First-principles data

We ran DFT (r2SCAN) on Am(BF4)3 (P63/m) and found that its electron effective mass mn* (density of states) is 25 m₀, its NC (300 K) is 3e+21 cm⁻³, its energy of the next same-spin conduction band above the lowest conduction band is 0.00 eV, its energy distance to the bottom of the conduction band of opposite spin is 2.59 eV, its mdh* is 28 m₀ and its effective density of states in the valence band at 300 K is 3.7e+21 cm⁻³. We ran DFT (r2SCAN) on NaHoP₄O₁₂ (#14) and found that its volume per atom is 12.5 Å³ per atom. When P on S's site in RbDyS2 (R-3m) is calculated with r2SCAN+rVV10 with HSE06 band edges, the luminescence band width at 300 K for capture of an electron by the defect with charge 0 is 0.40 eV. When Ba2ReO5 (Pnma) is calculated with DFT (r2SCAN), the distance to the convex hull is 0.0 meV/atom, the cohesive energy is 5.81 eV/atom, the ρ is 7.38 g/cc and the formation energy with SOC is -2.581 eV/atom. We ran HSE12s on IrAgCu3 (Cm) (+3.6% biaxial strain in the (001) plane, other dimensions held) and found that its DOS near EF (about ±0.2 eV) is 0.460 states/eV per atom, its elastic strain energy is 37.88 meV/atom and its average in-plane normal stress (+ tensile, − compressive) is 10.84 GPa. We ran DFT (r2SCAN) on Ba₂Mg₃Zn₄ (#64) and found that its R(450 nm) is 58 %, its R(550 nm) is 62 %, its R(633 nm) is 69 % and its R(650 nm) is 70 %. When p-type transport in Hg₃Te₂Cl₂ (#199) is calculated with r2SCAN with spin–orbit coupling, the Seebeck coefficient (1e+18 cm⁻³ doping, 900 K) is 828 μV/K, the Seebeck coefficient (1e+19 cm⁻³ doping, 900 K) is 629 μV/K, the Seebeck coefficient (1e+20 cm⁻³ doping, 900 K) is 431 μV/K and the Seebeck coefficient (1e+21 cm⁻³ doping, 900 K) is 231 μV/K. When La₇Ni₂Te₂ (#44) is calculated with DFT (r2SCAN), the intraband plasma frequency is 1.83 eV, the root-mean-square Fermi velocity is 2.17 ×10⁵ m/s, the ρ0λ product is 34.4 ×10⁻¹⁶ Ω m², the lowest plasma frequency ωp is 1.29 eV, the maximum Drude plasma frequency is 2.49 eV and the figure of merit ρλ along the optimal transport axis is 20.2 ×10⁻¹⁶ Ω m². In the lab, Te (rhombic (as listed), metallic) shows a density of 6.25 g/cm³. We ran r2SCAN+D4 on tellurium (#166) and found that its ρ is 6.63 g/cc and its total density of states (TDOS) at EF is 0.541 per eV per atom. When LiMnCl₄ (#2) is calculated with r2SCAN+U+rVV10 shifted to the HSE06 gap, the refractive index n at 50° from [100] (λ = 589 nm) is 1.83, the refractive index at 589 nm at 38° to the c axis is 2.23 and the RI at 589 nm (vibration direction 25° from b) is 2.26. When BaGa₂PaBr₈ (#10) is calculated with r2SCAN+rVV10 shifted to the HSE06 gap, the long-wavelength refractive index is 1.84, the high-frequency relative permittivity is 3.38, the refractive index at 589 nm is 1.88, the long-wavelength refractive-index anisotropy is 0.051, the birefringence Δn at 589 nm is 0.056 and the reciprocal dispersive power is 29. We ran DFT (r2SCAN) on Cu3Ag (Cmmm) and found that its E_f is 0.12 eV/atom. We ran DFT (r2SCAN) on rubidium metaphosphate (#62) (remark: has imaginary modes) and found that its minimum phonon frequency (negative if imaginary) is -45 cm^-1, its highest phonon frequency ω_max is 1316 cm^-1 and its maximum ωLO(Γ) is 1316 cm^-1. When a (11-20)-oriented surface of O3-type sodium titanium disulfide (6.9 Å thick film) is calculated with HISS (remark: doubtful), the CBM depth below vacuum is 3.51 eV. When Ag₂AuGaF₆ (#12) is calculated with DFT (r2SCAN), the theoretical direct gap Eg,dir with spin-orbit coupling included is 1.72 eV. We ran r2SCAN+rVV10 on CsTmSiS₄ (#19) (calculated at 300 K) and found that its median free path of the heat carriers is 12 nm, its median vg (heat carriers) is 1.5 km/s and its median τph (heat carriers) is 8.2 ps. We ran HSE06 with spin–orbit coupling on p-type transport in BaSr₃Ti₄O₁₂ (#107) and found that its Seebeck coefficient (1e+18 cm⁻³ doping, 900 K) is 811 μV/K, its Seebeck coefficient (1e+19 cm⁻³ doping, 900 K) is 613 μV/K, its Seebeck coefficient (1e+20 cm⁻³ doping, 900 K) is 416 μV/K and its Seebeck coefficient (1e+21 cm⁻³ doping, 900 K) is 227 μV/K. When Sr₅Rh₁₄B₁₀ (#69) is calculated with DFT (r2SCAN), the average QTAIM charge of Sr is 1.35 e, the average QTAIM charge of Rh is -0.41 e and the average QTAIM charge of B is -0.10 e. We ran DFT (r2SCAN) on Mn₂Te₃ (#11) and found that its intraband plasma frequency is 2.58 eV, its root-mean-square Fermi velocity is 4.09 ×10⁵ m/s, its ρ0λ product is 32.8 ×10⁻¹⁶ Ω m², its lowest plasma frequency ωp is 2.38 eV, its maximum Drude plasma frequency is 2.74 eV and its figure of merit ρλ along the optimal transport axis is 29.7 ×10⁻¹⁶ Ω m². When MgHgS₂ (#122) is calculated with DFT-PBEsol, the reciprocal of the direction-averaged inverse hole effective mass is 0.457 m₀, the Hill shear modulus is 16.72 GPa, the VRH Young's modulus is 45.79 GPa, the c11 is 69.50 GPa and the c12 is 51.72 GPa. We ran DFT (r2SCAN) on LaPd5InP2 (P4/mmm) and found that its average Bader volume per La atom is 19.4 Å3, its average Bader volume per Pd atom is 16.9 Å3, its average Bader volume per In atom is 15.7 Å3 and its average Bader volume per P atom is 16.0 Å3. When La₂Pt₉Al (#65) is calculated with DFT (r2SCAN), the Fermi-level density of states g(EF) in the presence of SOC is 0.50 per eV per atom and the cohesive energy including spin-orbit coupling is 5.74 eV/atom. We ran DFT (r2SCAN) on Ru₃Co₂Al₅ (#10) and found that its avg. NN distance at the Co site (14 neighbors) is 2.685 Å. When a (1 0 0)-oriented surface of cesium tetrabromomanganate(II) (#62) (Cs termination above Br and Cs) is calculated with r2SCAN+U+rVV10, the sphere-integrated magnetic moment of the topmost manganese atoms is 4.38 μ_B. We ran r2SCAN+rVV10 shifted to the HSE06 gap on MgGa₂Te₃Se (#1) and found that its long-wavelength refractive index is 2.72, its high-frequency relative permittivity is 7.42, its refractive index at 589 nm is 3.07, its long-wavelength refractive-index anisotropy is 0.060, its birefringence Δn at 589 nm is 0.145 and its direct-transition absorption onset at α = 1 × 10⁴ cm⁻¹ is 2.48 eV. When SrBrCl (#62) is calculated with r2SCAN+U ΔSCF, scaled to measurement, the estimated energy of the first Ce³⁺ 4f–5d absorption band is 4.28 eV. We ran DFT-PBEsol on Ca₂NiCoN₂ (#136) and found that its bulk modulus is 118 GPa. We ran r2SCAN+rVV10 on RbAgS (#63) and found that its closest Ag–S contact distance is 2.36 Å and its closest Rb–S contact distance is 3.38 Å. We ran hybrid DFT (HSE06) on Sr4MgZnSb4 (Cm) (+1.5% biaxial strain in the (001) plane) and found that its theoretical direct band gap is 1.236 eV. We ran r2SCAN+SOC on the (010) surface of Li2UBr6 (C2/m) (11.7 Å film) and found that its surface ionization energy is 5.64 eV. When W₃Ru₃Cd (#8) is calculated with DFT (r2SCAN) (remark: the magnetic order is undecided), the maximum magnetic moment on an individual atom is 0.26 μ_B, the spontaneous magnetization is 0.00 T, the absolute spin polarisation at the Fermi level is 0.00 % and the min(E_non-FM) − EFM is 1 meV per magnetic atom. We ran r2SCAN+U shifted to the HSE06 gap on MgTi₁₁O₂₀ (#6) and found that its theoretical offset of the absorption onset above the band gap is 0.15 eV, its direct-transition absorption onset at α = 10 × 10⁴ cm⁻¹ is 1.54 eV, its linear absorption coefficient (direct transitions, 589 nm) is 13 per μm and its η_max of an ideal 0.5 μm thick solar cell (direct transitions only) is 29.0 %.